First-principles data

Y₂GeSe (space group R3̄m) | r²SCAN+rVV10 | energy above the convex hull: 19 meV/atom | crystal binding energy relative to isolated atoms: 5.51 eV/atom | total DOS at the Fermi energy: 0.13 per eV per atom | unrenormalised electronic heat capacity coefficient: 1.28 mJ/(mol K²) | theoretical density: 5.51 g/cm3
Hf₂Ni₉Zn (space group P4/mmm) | r2SCAN meta-GGA | energy above the convex hull: 18 meV/atom | crystal binding energy relative to isolated atoms: 5.03 eV/atom | total DOS at the Fermi energy: 0.42 per eV per atom | unrenormalised electronic heat capacity coefficient: 11.8 mJ/(mol K²) | theoretical density: 10.9 g/cm3 | ΔH_f (incl. SOC): -0.363 eV/atom